First-principles data

Q: What does r2SCAN+U give for triclinic V2NiCa2O9 [P-1]?
A: The conventional cell volume (Z = 2) is 355.6 Å³.

Task: estimate the r2SCAN+rVV10 result for tetragonal AgCsCl3 [I4/mmm].
Answer: volume of the conventional unit cell 537.0 Å³, number of atoms in the cell 20 and volume per atom 26.85 Å³

Task: estimate the HSEsol result for indium(III) arsenide (InAs).
Answer: conventional cell volume 221.3 Å³ and number of atoms in the cell 8

Q: What does r2SCAN give for rhombohedral Pd2Zr2P3 [R-3m]?
A: The unit cell volume (hexagonal axes) is 362.5 Å³ and the number of atoms in the cell is 21.

Task: estimate the r2SCAN+U result for hexagonal Mo3PaO10 [P6mm].
Answer: unit cell volume 186.9 Å³ and number of formula units Z 1

Q: What does MACE-MPA-0+D3(BJ) (machine-learned potential) give for monoclinic Bi2Ba5O2 [C2/m]?
A: The unit cell volume (18 atoms) is 622.8 Å³ and the volume per atom is 34.60 Å³.

Task: estimate the r2SCAN result for Magnéli phase V5O9 [P-1].
Answer: volume of the conventional unit cell 279.2 Å³ and number of formula units Z 2

Q: What does PBEsol give for HfZrN2 [P-6m2]?
A: The volume of the conventional unit cell (4 atoms) is 46.28 Å³.

Task: estimate the PW91 result for body-centered cubic gold.
Answer: unit-cell volume (2 atoms) 36.62 Å³

Task: estimate the r2SCAN result for monoclinic TmHo2Rb3O6 [C2/m].
Answer: volume of the unit cell (24 atoms) 399.8 Å³

Task: estimate the r2SCAN result for rhombohedral CeSrN2 [R-3m].
Answer: unit cell volume (hexagonal axes) 205.7 Å³ and number of formula units Z 3

Task: estimate the PET-OMAD-S (machine-learned potential) result for Be4HfZr [C2/m].
Answer: unit cell volume 157.2 Å³ and number of formula units Z 2